Computed values

Formula, Space group, Functional, Fermi-level DOS projected onto Sc 3d orbitals (per eV per Sc atom), Fermi-level DOS projected onto Ir 5d orbitals (per eV per Ir atom), Fermi-level DOS projected onto Cu 3d orbitals (per eV per Cu atom), Fermi-level DOS projected onto Al 3p orbitals (per eV per Al atom)
Sc4IrCu2Al, R-3m, r2SCAN meta-GGA, 0.69, 0.12, 0.11, 0.26